Simulation summary

Calculations on A-site-ordered perovskite CaCu$_3$Mn$_4$O$_{12}$ (transition: Curie) with PBE+U linear response yield a Curie-Weiss temperature by linear response of -105 K, a magnon bandwidth by linear response of 158 meV and a spin-wave stiffness by linear response of 136 meV Å².
Calculations on CsFeO$_2$ (cesium iron oxide) in #46 (transition: Néel) with r²SCAN linear response yield a Curie-Weiss temperature by linear response of -1554 K, a magnon bandwidth by linear response of 188 meV and a magnon speed by linear response of 61.4 km/s.
Calculations on WMoCl6 in C2 (transition: Curie) with r²SCAN linear response yield a Curie-Weiss temperature by linear response of -459 K and a magnon bandwidth by linear response of 90 meV.
With PBE+U linear response, we obtain for K2NiF4-type Rb$_2$NiF$_4$ (transition: Néel) a Curie-Weiss temperature by linear response of -175 K, a magnon bandwidth by linear response of 46 meV and a magnon speed by linear response of 20.2 km/s.